r²SCAN gives Rh4NiGe2 (#166) an unscreened plasma energy of the conduction electrons of 4.18 eV, a lowest principal unscreened plasma frequency of 3.88 eV, a ħω of the lowest plasmon of 20.46 eV, a plasmonic figure of merit −ε′/ε″ at 633 nm of 0.09, an αs (opaque sample) of 40 % and a visible transmittance T_vis at a film thickness of 10 nm of 22 %. r²SCAN gives Zn4Cu3PdLa2 (#115) an unscreened plasma energy of the conduction electrons of 4.02 eV, a lowest principal unscreened plasma frequency of 3.13 eV, a ħω of the lowest plasmon of 11.83 eV, a plasmonic figure of merit −ε′/ε″ at 633 nm of 1.0, an αs (opaque sample) of 30 % and a visible transmittance T_vis at a film thickness of 10 nm of 34 %.